First-principles data

- CoTb6Te2(001) in Pmc2_1, #26, Tb-terminated, with Tb and Tb beneath: r²SCAN+rVV10 electron work function 3.35 eV
- RuVTe3 in P21/m, (100) surface: r²SCAN+rVV10 electron work function 4.63 eV
- HfZr2NbN4 in R3m, (11-20) surface, 6.4 Å film: HSE06 hybrid DFT electron work function 2.86 eV
- Hf2N2Te(105) in I4/mmm, #139: DFT (PBEsol) electron work function 4.69 eV
- YPdPtSi2 in P4/nmm, (001) surface, ending in Pt over 2 Si: r2SCAN meta-GGA electron work function 4.87 eV
- InRu4Zr3(0001) in R-3m, #166, In-terminated, with Ru beneath: r2SCAN meta-GGA electron work function 4.53 eV
- Cu3SrBa2O7(011) in Pmmm, #47: r2SCAN meta-GGA electron work function 4.55 eV
- ErTiGe in P4/nmm, (001) surface, 7.6 Å film: optPBE-vdW (remark: doubtful) electron work function 2.99 eV
- Ir2LaSi(001) in Cmcm, #63, Ir2LaSi-terminated, with Ir2LaSi beneath: r2SCAN meta-GGA electron work function 3.81 eV
- MnNb8(310) in I4/mmm, #139: r2SCAN meta-GGA electron work function 3.60 eV
- ZnMgSrGe2(001) in I-4m2, #119, terminated by a half layer of Sr, with Ge beneath: r2SCAN meta-GGA electron work function 2.56 eV
- Al3Cu2IrY3(11-20) in P-62m, #189, Al-terminated, with 2 Y beneath: r2SCAN meta-GGA electron work function 3.19 eV